{"formula": "GaAlAu2Zr2", "sg": "P-4m2", "xc": "r2SCAN+D3(BJ)-ATM", "unit cell volume [Å³]": 122.7, "number of formula units Z": 1, "volume per atom [Å³]": 20.45}
{"formula": "Pd5BaSi2", "sg": "Immm", "xc": "r2SCAN meta-GGA", "unit cell volume (16 atoms) [Å³]": 288.8}
{"formula": "IrCuCd4Al2", "sg": "R3m", "xc": "DFT (PBEsol)", "unit cell volume (hexagonal axes, 24 atoms) [Å³]": 457.9, "volume per atom [Å³]": 19.08}
{"formula": "Cd3F2Br4", "sg": "I4/mmm", "xc": "PET-OMat-S (machine-learned potential)", "unit cell volume [Å³]": 570.0, "number of atoms in the cell": 18, "volume per atom [Å³]": 31.67}
{"formula": "Au5Pd3Mn", "sg": "Imm2", "xc": "r2SCAN meta-GGA", "unit cell volume [Å³]": 294.1, "number of atoms in the cell": 18, "volume per atom [Å³]": 16.34}
{"formula": "NiAlGe", "sg": "F-43m", "xc": "rev-vdW-DF2", "unit cell volume [Å³]": 181.6, "number of atoms in the cell": 12}
{"formula": "Bi2TeO6", "sg": "Cmce", "xc": "r2SCAN+rVV10", "unit cell volume [Å³]": 476.6, "number of atoms in the cell": 36}
{"formula": "Cd3LiRbO4", "sg": "Cm", "xc": "HSE06 hybrid DFT", "unit cell volume [Å³]": 280.8, "number of atoms in the cell": 18}
{"formula": "manganese aluminum", "sg": "P4/mmm", "xc": "MACE-MPA-0 (machine-learned potential)", "unit cell volume (2 atoms) [Å³]": 26.69}
{"formula": "VRbCsF2Br4", "sg": "I-4m2", "xc": "SevenNet-0 (machine-learned potential)", "unit cell volume [Å³]": 590.3, "number of formula units Z": 2}
{"formula": "thortveitite-type cadmium pyrovanadate", "xc": "DFT (PBEsol)", "unit cell volume [Å³]": 309.0, "number of formula units Z": 2}
{"formula": "PbBaI2Cl2", "sg": "P-4m2", "xc": "HSE06+D3", "unit cell volume [Å³]": 220.1, "number of formula units Z": 1}
{"formula": "NaKCsP", "sg": "P-3m1", "xc": "r2SCAN+D3(BJ)", "unit cell volume [Å³]": 268.8, "number of formula units Z": 2}
{"formula": "Cs2Pd3S4", "sg": "Fmmm", "xc": "DFT (PBE)", "unit cell volume [Å³]": 1017, "number of formula units Z": 4}
{"formula": "CuRuZr4", "sg": "Cmmm", "xc": "HISS", "unit cell volume [Å³]": 230.1, "number of formula units Z": 2, "volume per atom [Å³]": 19.18}
{"formula": "ZnCo6Ta", "sg": "Fm-3m", "xc": "r2SCAN meta-GGA", "unit cell volume [Å³]": 376.6, "number of formula units Z": 4}
{"formula": "RuFeBaP2", "sg": "I-4m2", "xc": "r2SCAN meta-GGA", "unit cell volume [Å³]": 193.8, "number of formula units Z": 2, "volume per atom [Å³]": 19.38}
{"formula": "alpha-zinc pyrovanadate", "sg": "C2/c", "xc": "PET-MAD-S 1.6 (machine-learned potential)", "unit cell volume [Å³]": 578.1, "number of formula units Z": 4}
{"formula": "Al4As3P", "sg": "Pm-3m", "xc": "DFT (PBE)", "unit cell volume [Å³]": 145.0, "number of atoms in the cell": 8}
{"formula": "gallium antimonide", "sg": "I-4m2", "xc": "PET-MAD-S 1.6 (machine-learned potential)", "unit cell volume [Å³]": 93.75, "number of atoms in the cell": 4}
{"formula": "InGa3P2As2", "sg": "R3m", "xc": "WC", "unit cell volume (hexagonal axes) [Å³]": 556.0, "number of formula units Z": 3}
{"formula": "beta-hafnium nitride chloride", "xc": "r2SCAN+D4", "unit cell volume (hexagonal axes) [Å³]": 309.4, "number of formula units Z": 6, "volume per atom [Å³]": 17.19}
{"formula": "SbSe2", "sg": "C2/m", "xc": "r2SCAN+rVV10", "unit cell volume (Z = 8) [Å³]": 660.7}
{"formula": "In3Ti5", "sg": "P63/mcm", "xc": "r2SCAN meta-GGA", "unit cell volume (Z = 2) [Å³]": 306.7, "volume per atom [Å³]": 19.17}
{"formula": "MgCuO2", "sg": "P-6m2", "xc": "DFT (PBEsol)", "unit cell volume [Å³]": 43.18, "number of formula units Z": 1, "volume per atom [Å³]": 10.80}
{"formula": "CuSi2N3", "sg": "Cmc21", "xc": "r2SCAN+rVV10", "unit cell volume [Å³]": 235.4, "number of atoms in the cell": 24, "volume per atom [Å³]": 9.810}
{"formula": "BiCa3P", "sg": "P4/mbm", "xc": "r2SCAN+rVV10", "unit cell volume (10 atoms) [Å³]": 309.0}
{"formula": "Al6VGaO12", "sg": "R3", "xc": "SevenNet-l3i5 (machine-learned potential)", "unit cell volume (hexagonal axes) [Å³]": 550.6, "number of atoms in the cell": 60}
{"formula": "Ga6N5P", "sg": "Cm", "xc": "SevenNet-0 (machine-learned potential)", "unit cell volume (24 atoms) [Å³]": 316.1}
{"formula": "FePtNi10", "sg": "C2/m", "xc": "HSE06 hybrid DFT", "unit cell volume (24 atoms) [Å³]": 282.0, "volume per atom [Å³]": 11.75}
{"formula": "FePt2Pd", "sg": "Pmmm", "xc": "PET-OMat-S (machine-learned potential)", "unit cell volume (4 atoms) [Å³]": 56.89}
{"formula": "Ag2BrCl", "sg": "P4/mmm", "xc": "r2SCAN meta-GGA", "unit cell volume (4 atoms) [Å³]": 91.20, "volume per atom [Å³]": 22.80}